We ran r2SCAN+rVV10 on PtBi2 [P31m] and found that its shear modulus G is 21.5 GPa, its Young's modulus of elasticity is 57.0 GPa, its Poisson's ratio ν is 0.33, its crystal density is 13 g/cm3, its bulk modulus is 52.0 GPa and its universal anisotropic index is 1.2. Measurements on PtBi2 (pyrite, Pa-3) find a density of 13.526 g/cm³ (298 K).

We ran r²SCAN on ScSnF7 [Imma] and found that its shear modulus G is 16 GPa and its Young's modulus of elasticity is 39 GPa.

We ran r2SCAN+U+rVV10 on RbMnBr3 [P63cm] and found that its shear modulus G is 6.6 GPa, its Young's modulus of elasticity is 17.7 GPa, its Poisson's ratio ν is 0.34, its crystal density is 4.11 g/cm3, its bulk modulus is 19.0 GPa and its universal anisotropic index is 2.4. In experiments on RbMnBr3 (CsNiCl3 type, P63/mmc), the density is 3.98 g/cm³ (298 K, pycnometry).

We ran r²SCAN on monoclinic Ba₈Pt₃Ag₂ [C2/m] and found that its shear modulus G is 8.3 GPa, its Young's modulus of elasticity is 21.7 GPa, its Poisson's ratio ν is 0.32, its crystal density is 5.57 g/cm3, its bulk modulus is 19.5 GPa and its universal anisotropic index is 0.48.

We ran r²SCAN on wolframite InTaO₄ [P2/c] and found that its shear modulus G is 76 GPa and its Young's modulus of elasticity is 202 GPa.

When tetragonal Sr₈Mo₈O₂₃ [I4/mmm] is calculated with r²SCAN, the shear modulus G is 88 GPa and the Young's modulus of elasticity is 226 GPa.

We ran r2SCAN+rVV10 on Ga5Si2As5Se4 [C2] and found that its shear modulus G is 24 GPa and its Young's modulus of elasticity is 60 GPa.

We ran PBEsol on tetragonal MnCoAl₅ [P4/mmm] and found that its shear modulus G is 65 GPa and its Young's modulus of elasticity is 164 GPa.

We ran r²SCAN on tetragonal V₄Ir₅Zn [P4/mmm] and found that its shear modulus G is 126 GPa, its Young's modulus of elasticity is 324 GPa, its Poisson's ratio ν is 0.29, its crystal density is 14.9 g/cm3, its bulk modulus is 259 GPa and its universal anisotropic index is 0.56.

When tetragonal La₃Zn₂Ga [P4/mmm] is calculated with r²SCAN, the shear modulus G is 25.4 GPa, the Young's modulus of elasticity is 65.1 GPa, the Poisson's ratio ν is 0.28, the crystal density is 6.42 g/cm3, the bulk modulus is 49.9 GPa and the universal anisotropic index is 0.65.

When hexagonal ScTi [P6̄m2] is calculated with r2SCAN+rVV10, the shear modulus G is 38 GPa and the Young's modulus of elasticity is 97 GPa.

When SbP2 [P2/m] is calculated with r2SCAN+rVV10, the shear modulus G is 15 GPa and the Young's modulus of elasticity is 37 GPa.

We ran r²SCAN on hexagonal BaPd₂In₉ [P6/mmm] and found that its shear modulus G is 5.8 GPa, its Young's modulus of elasticity is 16.9 GPa, its Poisson's ratio ν is 0.45, its crystal density is 7.47 g/cm3, its bulk modulus is 52.7 GPa and its universal anisotropic index is 19.

We ran r²SCAN on orthorhombic LaCu₅Ga₇ [Imm2] and found that its shear modulus G is 55.6 GPa, its Young's modulus of elasticity is 141 GPa, its Poisson's ratio ν is 0.27, its crystal density is 7.90 g/cm3, its bulk modulus is 103 GPa and its universal anisotropic index is 0.07.

When tetragonal CaSc₄Ga₅ [P4/mmm] is calculated with r²SCAN, the shear modulus G is 32.3 GPa, the Young's modulus of elasticity is 84.3 GPa, the Poisson's ratio ν is 0.30, the crystal density is 4.81 g/cm3, the bulk modulus is 71.0 GPa and the universal anisotropic index is 5.4.

We ran r²SCAN on orthorhombic Ti₃Ir₅ [Cmmm] and found that its shear modulus G is 136 GPa, its Young's modulus of elasticity is 349 GPa, its Poisson's ratio ν is 0.29, its crystal density is 15.7 g/cm3, its bulk modulus is 276 GPa and its universal anisotropic index is 0.38.

We ran r²SCAN on BaNiSi [Pnma] and found that its shear modulus G is 23.6 GPa, its Young's modulus of elasticity is 61.0 GPa, its Poisson's ratio ν is 0.29, its crystal density is 5.03 g/cm3, its bulk modulus is 46.8 GPa and its universal anisotropic index is 2.3.

When monoclinic UO₃ [C2/c] is calculated with r²SCAN, the shear modulus G is 44 GPa and the Young's modulus of elasticity is 116 GPa.

We ran r²SCAN on monoclinic Fe₉Al₁₃Ge₂ [P2/m] and found that its shear modulus G is 107 GPa and its Young's modulus of elasticity is 249 GPa.

We ran r2SCAN+rVV10 on orthorhombic Ba₂La₂Se₅ [Cmce] and found that its shear modulus G is 25 GPa and its Young's modulus of elasticity is 66 GPa.

We ran r2SCAN+rVV10 on CaGa2Te4 [I-4] and found that its shear modulus G is 11.1 GPa, its Young's modulus of elasticity is 28.7 GPa, its Poisson's ratio ν is 0.30, its crystal density is 4.99 g/cm3, its bulk modulus is 20.0 GPa and its universal anisotropic index is 2.0.

We ran r²SCAN on orthorhombic Mg₆NbO₈ [Cmmm] and found that its shear modulus G is 106 GPa and its Young's modulus of elasticity is 257 GPa.

We ran r²SCAN on cubic ScTiPd₂ [Fm3̄m] and found that its shear modulus G is 28 GPa and its Young's modulus of elasticity is 77 GPa.

We ran r²SCAN on hexagonal Ba₃CrN₃ [P6₃/m] and found that its shear modulus G is 21 GPa and its Young's modulus of elasticity is 52 GPa.

When tetragonal YZr₄N₄ [I4/m] is calculated with r²SCAN, the shear modulus G is 126 GPa, the Young's modulus of elasticity is 313 GPa, the Poisson's ratio ν is 0.24, the crystal density is 6.71 g/cm3, the bulk modulus is 198 GPa and the universal anisotropic index is 0.07.

When hexagonal Ag₃Au₃In [P6₃/m] is calculated with r²SCAN, the shear modulus G is 27 GPa and the Young's modulus of elasticity is 76.4 GPa.

When rhombohedral InTeS₂ [R3̄m] is calculated with r2SCAN+rVV10, the shear modulus G is 10.1 GPa, the Young's modulus of elasticity is 28.7 GPa, the Poisson's ratio ν is 0.43, the crystal density is 5.06 g/cm3, the bulk modulus is 60.1 GPa and the universal anisotropic index is 27.

We ran r²SCAN on cubic MgIr₂Al [Fm3̄m] and found that its shear modulus G is 120 GPa and its Young's modulus of elasticity is 302 GPa.

We ran r²SCAN on Ta5Au [Cmmm] and found that its shear modulus G is 67.3 GPa, its Young's modulus of elasticity is 182 GPa, its Poisson's ratio ν is 0.35, its crystal density is 17.2 g/cm3, its bulk modulus is 207 GPa and its universal anisotropic index is 0.41.

When orthorhombic Hf₂ZrFe₄Si₄ [Immm] is calculated with r²SCAN, the shear modulus G is 102 GPa, the Young's modulus of elasticity is 251 GPa, the Poisson's ratio ν is 0.23, the crystal density is 8.13 g/cm3, the bulk modulus is 154 GPa and the universal anisotropic index is 0.39.

When orthorhombic C₄H₈Br₄O₂Sn [Pbcn] is calculated with r2SCAN+rVV10, the shear modulus G is 7.4 GPa, the Young's modulus of elasticity is 19.2 GPa, the Poisson's ratio ν is 0.30, the crystal density is 3.24 g/cm3, the bulk modulus is 15.3 GPa and the universal anisotropic index is 0.25.

When Sr3TiV2O9 [C2] is calculated with r2SCAN+U, the shear modulus G is 113 GPa, the Young's modulus of elasticity is 279 GPa, the Poisson's ratio ν is 0.23, the crystal density is 5.28 g/cm3, the bulk modulus is 175 GPa and the universal anisotropic index is 0.01.